DFT results

- Lu3O24Y13 (P1): r2SCAN (remark: signs depend on the cell's orientation) r11 0.08 pm/V, r23 0.05 pm/V, r43 -0.05 pm/V, r32 -0.05 pm/V, r33 0.04 pm/V, r62 -0.02 pm/V